Calculated properties

## brookite TiO2 (Pbca), O_i
DD-RSH-CAM results
E(2+/3+) - E_VBM: 1.10 eV
E_CBM - E(2+/3+): 3.58 eV
E(0/2+) - E_VBM: 1.72 eV
E_CBM - E(0/2+): 2.96 eV
E(2-/0) - E_VBM: 3.35 eV
E_CBM - E(2-/0): 1.34 eV

## ordered BaHf0.5Ti0.5O3 (P4mm), Fe_Hf
r2SCAN with HSE06 band edges results
E(+/2+) - E_VBM: 0.64 eV
E_CBM - E(+/2+): 3.42 eV
E_CBM - E(0/+): 2.89 eV

## ordered BeGeAs0.5P1.5 (C2), vanadium substituting for Ge
HSE06 results
E(-/0) - E_VBM: 0.35 eV
E_CBM - E(-/0): 1.13 eV

## glassy AlN, V_N, site average
HSE06 results
remark: this method failed its lab check in oxides; a learned potential made the glass
E(-/0) - E_VBM: 2.68 eV
E_CBM - E(-/0): 0.83 eV
E(+/3+) - E_VBM: 1.13 eV
E_CBM - E(+/3+): 2.39 eV

## HfCu2Te3 (C2/m), Gd_Cu, 4i position, fractional coordinates 0.29, 0, 0.58
r2SCAN with HSE06 band edges results
remark: 4f levels left out
E(+/2+) - E_VBM: 0.32 eV
E_CBM - E(+/2+): 0.23 eV
E(0/+) - E_VBM: 0.49 eV
E_CBM - E(0/+): 0.06 eV

## 4H-SiC (P63mc), F on C's site next to N on C's site
HSE06 results
E(0/2+) - E_VBM: 2.21 eV
E_CBM - E(0/2+): 0.93 eV
E(-/0) - E_VBM: 3.01 eV
E_CBM - E(-/0): 0.13 eV

## LaSb3Te6 (P21/m), V_Sb, atomic position 2e: 0.61, 0.25, 0.14
HSE06 results
E(-/+) - E_VBM: 0.13 eV
E_CBM - E(-/+): 0.71 eV
E(3-/-) - E_VBM: 0.36 eV
E_CBM - E(3-/-): 0.47 eV

## perovskite GaYO3, Mg_Ga
r2SCAN with HSE06 band edges results
E(-/0) - E_VBM: 0.87 eV
E_CBM - E(-/0): 4.95 eV